TlUOsO6 [No. 74] / HSE06 / calculated E_g^dir: 1.72 eV